KCa(CO$_{3}$)$_{2}$ (C2/c) by hybrid DFT (HSE06) => calculated band gap in one spin channel 7.67 eV
In3GaN4 (Cm) by HSE06+SOC => S (undoped, τ ∝ 1/DOS, 600 K) -822 uV/K, S (undoped, τ ∝ 1/DOS, 900 K) -528 uV/K
Au$_{2}$Ni$_{3}$AgIn$_{2}$ (C222) by SevenNet-0 (machine-learned potential) => modulus of rigidity (Hill average) 16.14 GPa, Young's modulus (Voigt–Reuss–Hill average) 46.42 GPa, maximum phonon frequency at Γ (simulation cell) 184.5 cm^-1, ΔH$_{mix}$ relative to AuAg$_{2}$In (I-4m2) and AuNi$_{2}$In (I-4m2) 40.88 meV/atom, Poisson's ratio from the Hill-averaged bulk and shear moduli 0.439, longitudinal sound speed in the polycrystalline material 3.539 km s⁻¹
CdHg2ZnTe4 (P-4m2) by B1WC => calculated minimum vertical band gap 0.674 eV
BaSr$_{2}$ (Pnma) by DFT (r2SCAN) => nearest-neighbour Sr–Sr distance 4.17 Å, first-neighbor distance r(Ba–Sr) 4.39 Å
alpha-quartz GeO$_{2}$ (P3$_{1}$21), substitutional chromium on the germanium site by r2SCAN with HSE06 band edges => number of unpaired electrons in the +2 charge state 0.00, number of unpaired electrons in the +1 charge state 1, number of unpaired electrons in the 0 charge state 2, number of unpaired electrons in the -1 charge state 3
LiTl$_{2}$InCl$_{6}$ (Fm-3m) by r2SCAN+rVV10 => elastic tensor component C$_{11}$ 53.7 GPa, elastic tensor component C$_{12}$ 20.8 GPa, elastic tensor component C$_{44}$ 17.4 GPa
In$_{4}$Bi$_{3}$As (Pm-3m) by r2SCAN+rVV10 => shear elastic modulus 16 GPa, Young's modulus E 43 GPa